With r²SCAN+rVV10, we obtain for a cubic Mo₃Ga(100)/rhombohedral Fe₂O₃(10-11) stack (remark: this method failed a lab check: work of separation) a work of separation of 2.86 J/m².
With r²SCAN+rVV10, we obtain for I41md NbAs(101) on R-3m RbSmS2(10-14), fit 3 (remark: this method failed a lab check: work of separation) a work of separation of 0.814 J/m².